CsAg2I2Br in P21/m | r²SCAN+rVV10 | E_above_hull: 7 meV atom⁻¹ | cohesive energy: 2.78 eV per atom | calculated density: 5.32 g/cm³ | DFT+SOC formation energy: -0.850 eV per atom
CeCoO4Rb2 in I-4 | r²SCAN+U | E_above_hull: 99 meV atom⁻¹ | calculated density: 4.73 g/cm³
Ca2CrVO7 in Cm | r²SCAN+U | E_above_hull: 53 meV atom⁻¹ | calculated density: 3.05 g/cm³
Bi2NbRh2Y in Pmn2_1 | DFT (r2SCAN) | E_above_hull: 0.0 meV atom⁻¹ | cohesive energy: 5.00 eV per atom | calculated density: 9.98 g/cm³ | DFT+SOC formation energy: -0.617 eV per atom
Cs3Tl3VI8 in R-3m | r²SCAN+U+rVV10 | E_above_hull: 82 meV atom⁻¹ | calculated density: 4.65 g/cm³ | DFT+SOC formation energy: -1.049 eV per atom
RbSeH·H2O in Cmc2_1 | r²SCAN+rVV10 | E_above_hull: 25 meV atom⁻¹ | cohesive energy: 3.16 eV per atom | calculated density: 2.94 g/cm³
LaI4 in P-1 | r²SCAN+rVV10 | E_above_hull: 32 meV atom⁻¹ | cohesive energy: 3.39 eV per atom | calculated density: 5.00 g/cm³ | DFT+SOC formation energy: -1.373 eV per atom
Tl2(C2H2O4)(C2O4) in P21/c | r²SCAN+rVV10 | E_above_hull: 81 meV atom⁻¹ | cohesive energy: 5.06 eV per atom | calculated density: 4.96 g/cm³ | DFT+SOC formation energy: -1.101 eV per atom
S4SnTe in C2/m | r²SCAN+rVV10 | E_above_hull: 56 meV atom⁻¹ | cohesive energy: 3.25 eV per atom | calculated density: 4.32 g/cm³ | DFT+SOC formation energy: -0.194 eV per atom
C5H16Cl2MgO9P2 in P-1 | r²SCAN+rVV10 | E_above_hull: 137 meV atom⁻¹ | cohesive energy: 4.22 eV per atom | calculated density: 1.82 g/cm³
C14H32MgN10O16 in P-1 | r²SCAN+rVV10 | E_above_hull: 167 meV atom⁻¹ | cohesive energy: 4.45 eV per atom | calculated density: 1.67 g/cm³
C8H16Br4S4Sn in Cmcm | r²SCAN+rVV10 | E_above_hull: 46 meV atom⁻¹ | cohesive energy: 3.88 eV per atom | calculated density: 2.67 g/cm³ | DFT+SOC formation energy: -0.222 eV per atom